DFT results

r²SCAN run on MgGaSnS4 (Imma) finished: C11 = 128 GPa, C12 = 36.2 GPa, C13 = 53.1 GPa, C22 = 121 GPa, C23 = 62.3 GPa, C33 = 109 GPa
r²SCAN run on Cs2K2TeO5 (P42/mnm) finished: C11 = 58.0 GPa, C12 = 25.4 GPa, C13 = 28.0 GPa, C33 = 97.4 GPa, C44 = 21.6 GPa, C66 = 9.9 GPa